Computed values

CuInBr4 in I-4 by AM05 => calculated smallest direct gap 1.334 eV
NaHClBr in Cm, (100) plane strained biaxially by +1.5% by AM05 => calculated smallest direct gap 4.727 eV